Simulation summary

GaAl2N3 (Cm, monoclinic), gap: G0W0 | G₀W₀@r2SCAN | theoretical minimum direct G0W0 band gap without excitonic effects: 5.27 eV